First-principles data

FeCu₃ intermetallic (space group #166) by r2SCAN => width of the hyperbolic frequency range 0.00 eV, average interband ε₂ between 800 and 2500 nm 27
Ag3PSe4 (space group I-42m), holes by r²SCAN with spin–orbit coupling (remark: The undoped crystal's own electrons and holes change the coefficient by 10 μV/K or more up to 10¹⁸ per cm³ at 600 K and up to 10¹⁹ at 900 K, and the second set's often at heavier doping and lower temperature too. Those values, of which some even have their sign reversed, hang on the gap, and on giving electrons and holes the same relaxation time. r2SCAN usually makes a gap too narrow. HSE06 gives these bands a gap of 1.29 eV) => S (600 K, doping 1e+18 cm⁻³) 693 μV K⁻¹, S (600 K, doping 1e+19 cm⁻³) 552 μV K⁻¹, S (600 K, doping 1e+20 cm⁻³) 356 μV K⁻¹, S (600 K, doping 1e+21 cm⁻³) 167 μV K⁻¹